r2SCAN meta-GGA run on ThCr2Si2-type SrPd2Sb2(001), top layer Sr, then Sb finished: work function φ = 2.15 eV
r2SCAN meta-GGA run on GdPt2Sn(11-20) in No. 194 finished: work function φ = 3.99 eV
r2SCAN meta-GGA run on Hf2S in P63/mmc, (0001) surface finished: work function φ = 4.93 eV
r2SCAN meta-GGA run on Zr4NbC5(101) in No. 139, top layer a half layer of Zr, then C and Nb finished: work function φ = 3.51 eV
r2SCAN meta-GGA run on MgPt7(110) in No. 225 finished: work function φ = 5.03 eV
DFT (PBEsol) run on MgAg2Cu, thin film exposing the (110) face, ~11 Å thick finished: work function φ = 4.33 eV
r²SCAN+rVV10 run on MgZr2(10-11) in No. 166 finished: work function φ = 3.83 eV
r2SCAN meta-GGA run on LaIrZn(11-20) in No. 187, film 10.8 angstroms in thickness finished: work function φ = 3.33 eV
optB88-vdW run on TiNbCAs(11-20) in No. 187, film 4.9 angstroms in thickness finished: work function φ = 4.07 eV
r2SCAN meta-GGA run on MgCu2-type SrAl2(100) in No. 227, top layer a half layer of Al, then Sr finished: work function φ = 2.87 eV
HISS run on Zr8Au in I4/mmm, (100) surface, 14.3 Å film finished: work function φ = 3.42 eV
r2SCAN meta-GGA run on RhZn4 in I4/m, (101) surface finished: work function φ = 4.19 eV
DFT (PBEsol) run on MnCu4S5(100) in No. 82, film 16.2 angstroms in thickness finished: work function φ = 5.54 eV
r2SCAN meta-GGA run on Mn3Fe4(100) in No. 107, film 3.7 angstroms in thickness (remark: doubtful) finished: work function φ = 3.93 eV
DFT (PBEsol) run on LaY2In(100) in No. 119, film 7.1 angstroms in thickness finished: work function φ = 3.19 eV
HSE06 hybrid DFT run on V4Ru4Ni5 in I4/m, (100) surface, 13.8 Å film finished: work function φ = 4.21 eV
SOGGA run on InSnSb(11-20) in No. 186, film 6.4 angstroms in thickness finished: work function φ = 3.94 eV
DFT (PBEsol) run on Nb6Ni7, thin film exposing the (10-11) face, approximately 8 Å thick, with Zr on the outermost Nb sites finished: work function φ = 3.92 eV
r2SCAN meta-GGA run on A15 V3Pd(111) finished: work function φ = 3.97 eV
r2SCAN meta-GGA run on SrPdSn3(001) in No. 107, top layer a half layer of Sr, then Sn finished: work function φ = 3.20 eV
BEEF-vdW run on Mg3Y4Bi in R-3m, (11-20) surface, 10.6 Å film finished: work function φ = 3.77 eV
r2SCAN meta-GGA run on La5Sn3O(001) in No. 140, top layer 2 La, then SnO finished: work function φ = 2.61 eV
r2SCAN meta-GGA run on CoGeSb(021) in No. 14 finished: work function φ = 4.53 eV
r2SCAN meta-GGA run on Zr5C3N2(0001) in No. 166, top layer a half layer of N, then Zr, C and Zr finished: work function φ = 4.74 eV
r2SCAN meta-GGA run on RhSbTe(100) in No. 62 finished: work function φ = 4.89 eV
r2SCAN meta-GGA run on NbFeGe(010) in No. 38, top layer a half layer of Fe, then Ge finished: work function φ = 4.22 eV
r2SCAN meta-GGA run on CsCl-type LaAg(111) in No. 221, top layer La, then Ag finished: work function φ = 2.39 eV
r2SCAN meta-GGA run on Fe3Ga2Ge(20-21) in No. 191 finished: work function φ = 4.49 eV
r2SCAN meta-GGA run on Y2B3C2(111) in No. 65, top layer B, then YC finished: work function φ = 2.87 eV
r2SCAN meta-GGA run on Fe2Ni5Ga in Fmmm, (012) surface finished: work function φ = 4.90 eV
r2SCAN meta-GGA run on Sc3AsTe(10-1) in No. 11, top layer Te, then Sc finished: work function φ = 3.24 eV
r2SCAN meta-GGA run on Ba(O2)3 in C2/c, (22-1) surface, ending in O over half a plane of O, half a plane of O and BaO finished: work function φ = 4.66 eV